DFT results

At the r²SCAN+rVV10 level, YIn3Br6 in P21/c shows an E above hull of 32 meV atom⁻¹, a cohesive energy of 3.40 eV per atom and a mass per unit volume of 4.47 g/cc. At the r²SCAN level, Ga2AlAsSb2 in I-4m2 (-2% uniaxial strain along [110]) shows a min. optical phonon freq. at Γ (imag. as negative) of 25.66 1/cm. According to r²SCAN, Nb21S8 in I4/m has an average second-order on-site IFC of Nb atoms of 178 N/m and an average second-order on-site IFC of S atoms of 200 N/m. According to r²SCAN+rVV10, CsGdZnSe3 in Cmcm (at 300 K) has a 50% thermal conductivity accumulation frequency at 100 nm grain size of 45 1/cm and a 90% thermal conductivity accumulation frequency at 100 nm grain size of 137 1/cm. According to r²SCAN, KNaGa2H8 in R-3m has an energy spacing of the two uppermost valence bands of 0.20 eV. At the r²SCAN level, Y3SiS2 in Immm shows a volume per atom of 23 A^3/atom. At the r²SCAN+rVV10 shifted to the HSE06 gap level, K3Y2US6 in C2/m shows a computed absorption onset energy minus bandgap of 0.05 eV, an α_dir(589 nm) of 2.5 per μm and a photovoltaic efficiency limit of a 0.5 μm film from direct optical transitions of 28.1 %. At the r²SCAN level, Mg8IrPd2 in Immm shows a Fermi-level density of states of 0.36 per eV per atom. At the r²SCAN shifted to the HSE06 gap level, Ba2DyNbO6 in Fm-3m (remark: 4f levels left out) shows a n_∞ of 2.06, an ε_inf of 4.23, an index of refraction at 589 nm of 2.10, an Abbe's number of 31, an energy at which direct absorption first reaches 1 per micrometre of 4.71 eV and a computed absorption onset energy minus bandgap of 0.22 eV. At the PBEsol level, NiAuPd3Ag in P-6m2 shows a volume per atom of 15 A^3/atom. At the r²SCAN level, Sr2MnRh2 in Immm shows a mean net atomic charge of Sr from Bader analysis of 1.25 e, a mean net atomic charge of Mn from Bader analysis of 0.29 e and a mean net atomic charge of Rh from Bader analysis of -1.39 e. According to r²SCAN, Zr2NbSi2 in P4/mbm has a d_NN(Si–Si) of 2.42 angstrom, a Zr–Si nearest-neighbor distance of 2.70 angstrom and a Nb–Si nearest-neighbor distance of 2.72 angstrom. According to r²SCAN, the (10-14) surface of LiScS2 in R-3m (ending in LiScS2 over LiScS2) has an azimuthally averaged tensile surface stress of 0.9 N/m. According to r²SCAN, LiCa2RuO6 in I4/m (+1.6% uniaxial strain along [110]) has a volume per atom of 11 A^3/atom. At the r²SCAN level, Rb3Ac3PuO8 in R-3m shows a Pu–O nearest-neighbor distance of 2.27 angstrom, an Ac–O nearest-neighbor distance of 2.51 angstrom and a Rb–O nearest-neighbor distance of 3.02 angstrom. According to PBEsol, Zn2SnSiO6 in R3 has a static dielectric constant of 18. According to PET-OMat-S (machine-learned potential), a neutral Sn vacancy in AgCuNiSn in P21/m (32-atom cell, from the pure elements) has an energy of formation of 1.0 eV. At the r²SCAN+rVV10 level, tetragonal AgInSe2(101)/antifluorite Mg2Si(110) shows an interfacial work of separation of 1.00 J/m², a shortest film–substrate distance of 2.39 angstrom and an interfacial dipole of 0.82 eV. According to r²SCAN+U, Ba2Pb2YCu3O8 in P2221 has a computed minimum vertical gap between the valence and conduction bands of 0.87 eV and a computed E_g^SOC of 0.78 eV. According to r²SCAN, a neutral vacant palladium site in PdSbF6 in Fm-3m (32-atom cell, from the pure elements) has an energy of formation of -1.1 eV. According to r²SCAN+rVV10, Tm5IrSb2 in Pbam has a bulk modulus B of 72 GPa. According to r²SCAN, Ru2Ga2Ge6Te3 in P-6m2 has a volume per atom of 23 A^3/atom. According to r²SCAN+rVV10, Ag(C4H4N2)(NO2) in C2/c has a stiffness coefficient c46 of 2.8 GPa. At the r²SCAN+U level, MnIn2SnO6 in R-3 shows a shear modulus μ of 56.4 GPa, a tensile modulus of 146 GPa, a lateral contraction ratio ν of 0.29, a mass per unit volume of 6.35 g/cc, a bulk modulus of elasticity of 101 GPa and a universal anisotropy index (5G_V/G_R + K_V/K_R − 6) of 1.5.